Compound & Space group & Theory & Result \\
\hline
alpha-elemental gadolinium & - & r2SCANh & conventional cell volume (2 atoms) 68.84 Å³ \\
ScLuAsTe & R3m & PET-OMat-S (machine-learned potential) & conventional cell volume (hexagonal axes) 291.1 Å³; number of atoms in the cell 12 \\
Cd2MgO3 & P-3m1 & N12 & conventional cell volume (6 atoms) 70.08 Å³ \\
Al2Ni9Pd & P4/mmm & DFT-PBE & conventional cell volume (Z = 1) 138.9 Å³ \\
SnSiAs2S2 & P1 & r2SCAN+D3(BJ) & conventional cell volume 151.1 Å³; number of formula units Z 1 \\
TcCrF6 & C2/m & r2SCAN+U & conventional cell volume 211.4 Å³; number of atoms in the cell 16; volume per atom 13.21 Å³ \\
TiZrHfSe6 & Cm & rVV10 & conventional cell volume 447.0 Å³; number of atoms in the cell 18 \\
Al2In3ScN6 & Cm & DFT-PBEsol & conventional cell volume 324.1 Å³; number of atoms in the cell 24; volume per atom 13.51 Å³ \\
CoB (cobalt monoboride) & Pm-3m & LAK & conventional cell volume 15.26 Å³; number of atoms in the cell 2 \\
Hg2FeWO6 & C2/m & r2SCAN+U & conventional cell volume (40 atoms) 876.4 Å³; volume per atom 21.91 Å³ \\
Li3La3Sb4 & I-43d & PET-OMat-S (machine-learned potential) & conventional cell volume (40 atoms) 1010 Å³ \\
Ru8Ni4Ca4KP12 & Cmmm & DFT-r2SCAN & conventional cell volume 1015 Å³; number of atoms in the cell 58 \\
PdKCsH2 & I4mm & DFT-HSE06 & conventional cell volume (Z = 2) 254.2 Å³ \\
Pt4WMo & Pmmn & EAM (force field) & conventional cell volume 188.8 Å³; number of formula units Z 2 \\
Sc2GaAlO6 & R3 & SevenNet-0 (machine-learned potential) & conventional cell volume (hexagonal axes) 316.2 Å³; number of atoms in the cell 30 \\
Cd4CBr4 & I4/mmm & PET-OMat-S (machine-learned potential) & conventional cell volume (Z = 2) 404.6 Å³ \\